With r2SCAN+rVV10 shifted to the HSE06 gap, we obtain for TlAgTiBr6 [P312, #149] a computed onset above band gap of 0.22 eV, an onset of direct absorption at 10 per μm of 1.95 eV, a direct absorption at 589 nm of 21 per μm and an efficiency of an ideal solar cell 0.5 μm thick by direct absorption of 22.3 %.

With r2SCAN shifted to the HSE06 gap, we obtain for HgZnS2 [R3m] a computed onset above band gap of 0.04 eV, an onset of direct absorption at 10 per μm of 2.79 eV, a direct absorption at 589 nm of 5.9 per μm and an efficiency of an ideal solar cell 0.5 μm thick by direct absorption of 31.2 %.

With r2SCAN shifted to the HSE06 gap, we obtain for Na2CaHgF8 [P2/m] a computed onset above band gap of 0.04 eV, an onset of direct absorption at 10 per μm of 1.46 eV, a direct absorption at 589 nm of 21 per μm and an efficiency of an ideal solar cell 0.5 μm thick by direct absorption of 28.8 %.

Calculations on AgHg3SbO6 [R-3c, #167] with r2SCAN shifted to the HSE06 gap yield a computed onset above band gap of 1.03 eV, an onset of direct absorption at 10 per μm of 3.66 eV, a direct absorption at 589 nm of 0.00 per μm and an efficiency of an ideal solar cell 0.5 μm thick by direct absorption of 5.8 %.

Calculations on Cs2PtBr4Cl2 [I4/mmm, #139] with r2SCAN+rVV10 shifted to the HSE06 gap yield a computed onset above band gap of 0.80 eV, an onset of direct absorption at 10 per μm of 3.17 eV, a direct absorption at 589 nm of 0.00 per μm and an efficiency of an ideal solar cell 0.5 μm thick by direct absorption of 4.5 %.

With r2SCAN+rVV10 shifted to the HSE06 gap, we obtain for alpha-BiBr [C2/m] a computed onset above band gap of 0.12 eV, an onset of direct absorption at 10 per μm of 2.41 eV, a direct absorption at 589 nm of 7.6 per μm and an efficiency of an ideal solar cell 0.5 μm thick by direct absorption of 28.4 %.

Calculations on Cs5GeAs3 [Pnma, #62] with r2SCAN+rVV10 shifted to the HSE06 gap yield a computed onset above band gap of 0.19 eV, an onset of direct absorption at 10 per μm of 2.01 eV, a direct absorption at 589 nm of 16 per μm and an efficiency of an ideal solar cell 0.5 μm thick by direct absorption of 26.6 %.

Calculations on K4OBrCl [Cmcm] with r2SCAN+rVV10 shifted to the HSE06 gap yield a computed onset above band gap of 0.52 eV, an onset of direct absorption at 10 per μm of 6.01 eV, a direct absorption at 589 nm of 0.00 per μm and an efficiency of an ideal solar cell 0.5 μm thick by direct absorption of 11.5 %.

Calculations on TlScTe2 [P63/mmc, #194] with r2SCAN shifted to the HSE06 gap + spin-orbit coupling yield a computed onset above band gap of 1.30 eV, an onset of direct absorption at 10 per μm of 2.24 eV, a direct absorption at 589 nm of 7.6 per μm and an efficiency of an ideal solar cell 0.5 μm thick by direct absorption of 1.5 %.

With r2SCAN shifted to the HSE06 gap, we obtain for LiPrHf2N4 [Cmcm, #63] (remark: 4f levels left out) a computed onset above band gap of 0.74 eV, an onset of direct absorption at 10 per μm of 2.34 eV, a direct absorption at 589 nm of 7.3 per μm and an efficiency of an ideal solar cell 0.5 μm thick by direct absorption of 14.3 %.

With r2SCAN shifted to the HSE06 gap, we obtain for Mg3PN [P21/m, #11] a computed onset above band gap of 0.12 eV, an onset of direct absorption at 10 per μm of 3.51 eV, a direct absorption at 589 nm of 0.00 per μm and an efficiency of an ideal solar cell 0.5 μm thick by direct absorption of 12.4 %.

Calculations on AgS2Cl [C2/m] with r2SCAN+rVV10 shifted to the HSE06 gap yield a computed onset above band gap of 0.22 eV, an onset of direct absorption at 10 per μm of 1.59 eV, a direct absorption at 589 nm of 63 per μm and an efficiency of an ideal solar cell 0.5 μm thick by direct absorption of 24.0 %.

Calculations on SrFePuN3 [P21/m, #11] with r2SCAN shifted to the HSE06 gap yield a computed onset above band gap of 0.06 eV, an onset of direct absorption at 10 per μm of 2.18 eV, a direct absorption at 589 nm of 8.8 per μm and an efficiency of an ideal solar cell 0.5 μm thick by direct absorption of 20.9 %.

With r2SCAN+rVV10 shifted to the HSE06 gap, we obtain for Sn3As2S6 [P-3, #147] a computed onset above band gap of 0.60 eV, an onset of direct absorption at 10 per μm of 1.88 eV, a direct absorption at 589 nm of 26 per μm and an efficiency of an ideal solar cell 0.5 μm thick by direct absorption of 15.3 %.

With r2SCAN+rVV10 shifted to the HSE06 gap, we obtain for Li2YScTe4 [P2/m, #10] a computed onset above band gap of 0.80 eV, an onset of direct absorption at 10 per μm of 2.38 eV, a direct absorption at 589 nm of 0.49 per μm and an efficiency of an ideal solar cell 0.5 μm thick by direct absorption of 14.5 %.

Calculations on LuPSe4 [P-1, #2] with r2SCAN+rVV10 shifted to the HSE06 gap yield a computed onset above band gap of 0.45 eV, an onset of direct absorption at 10 per μm of 3.19 eV, a direct absorption at 589 nm of 0.64 per μm and an efficiency of an ideal solar cell 0.5 μm thick by direct absorption of 15.0 %.